Calculated properties

silver metaantimonate (F-43m) was studied in r2SCANh, where its net magnetic moment equals 0.00 μB per formula unit. MgTi$_4$O$_9$ (C2/m) was studied in r2SCAN, where its net magnetic moment equals 0.00 μB per formula unit. Zn$_3$As$_2$O$_3$Cl$_6$ (I-43m) was studied in r2SCAN+rVV10, where its net magnetic moment equals 0.00 μB per formula unit. BaMnZnF$_6$ (P312) was studied in LDA+U, where its net magnetic moment equals 5.00 μB per formula unit. Within PBE, Cs4BeAs2 (R-3m) is found to have a net magnetic moment of 0.00 μB per formula unit. Cd$_{24}$ZnBe$_7$O$_{32}$ (Cm) was studied in HSE06, where its net magnetic moment equals 0.00 μB per formula unit. K$_2$Co$_2$F$_9$ (P3m1) was studied in r2SCAN+U (remark: the magnetic order is undecided), where its net magnetic moment equals 5.00 μB per formula unit. Within PBEsol, Sc$_4$Pt$_7$Ga$_6$ (Im-3m) is found to have a net magnetic moment of 0.00 μB per formula unit. Within r2SCAN, WRe$_2$O$_6$ (Pbcn) is found to have a net magnetic moment of 0.00 μB per formula unit. Within r2SCAN, GdIr$_2$Ge$_2$ (I4/mmm) is found to have a net magnetic moment of 0.00 μB per formula unit. Within r2SCAN, Rb$_2$Y$_3$BO$_4$N$_2$ (P6$_3$/mmc) is found to have a net magnetic moment of 0.00 μB per formula unit. Cr$_2$Fe$_3$Co$_2$ (Cm) was studied in r2SCAN (remark: doubtful: it relaxed to a cell whose proportions differ from the given one's by over 8%; another spin order may be lower), where its net magnetic moment equals 10.63 μB per formula unit. Within r2SCAN+U+rVV10, KSrCrBr$_6$ (P-31c) is found to have a net magnetic moment of 3.00 μB per formula unit. Within r2SCAN, Sr$_6$PaO$_8$ (Fm-3m) is found to have a net magnetic moment of 0.00 μB per formula unit. LiRhS2 (P-3m1) was studied in r2SCAN, where its net magnetic moment equals 0.00 μB per formula unit. sodium perchlorate (I4$_1$/a) was studied in PBE0, where its net magnetic moment equals 0.00 μB per formula unit. Within r2SCAN, HgZnSe$_2$ (P4$_1$22) is found to have a net magnetic moment of 0.00 μB per formula unit. LiSbSe$_2$ (P-3m1) was studied in HSEsol, where its net magnetic moment equals 0.00 μB per formula unit. Within r2SCAN+U, LiPbPuO$_5$ (C2/c) is found to have a net magnetic moment of 0.00 μB per formula unit. Within r2SCAN, lithium metaborate (Cc) is found to have a net magnetic moment of 0.00 μB per formula unit. NiSi$_2$O$_5$ (C2/c) was studied in r2SCAN+U (remark: the magnetic order is undecided), where its net magnetic moment equals 0.00 μB per formula unit. Within r2SCAN+rVV10, BeGa$_2$SnN$_4$ (I-42m) is found to have a net magnetic moment of 0.00 μB per formula unit. V$_2$FeIr (P-3c1) was studied in r2SCAN, where its net magnetic moment equals 0.00 μB per formula unit. silver chromium disulfide (R3m) was studied in r2SCAN, where its net magnetic moment equals 0.00 μB per formula unit. GdAg7ZnSn3Te4Se8 (P1) was studied in r2SCAN (remark: the magnetic order is undecided), where its net magnetic moment equals 7.00 μB per formula unit. Within revPBE, EuBiW$_2$O$_9$ (Pnma) is found to have a net magnetic moment of 6.02 μB per formula unit. Within r2SCAN, Sc$_8$PdIn$_3$ (P6$_3$mc) is found to have a net magnetic moment of 0.00 μB per formula unit. Dy$_2$OS$_2$ (P2$_1$/c) was studied in r2SCAN (remark: 4f moments left out), where its net magnetic moment equals 0.00 μB per formula unit. Within r2SCAN+rVV10, BaRhAs$_2$ (Cmcm) is found to have a net magnetic moment of 0.00 μB per formula unit. tellurium(IV) oxide (P2$_1$/c) was studied in r2SCAN+rVV10, where its net magnetic moment equals 0.00 μB per formula unit. ScTi$_4$S$_4$ (Cm) was studied in r2SCAN (remark: the magnetic order is undecided), where its net magnetic moment equals 1.01 μB per formula unit. Within r2SCAN+rVV10, SnSeS (P21/c) is found to have a net magnetic moment of 0.00 μB per formula unit.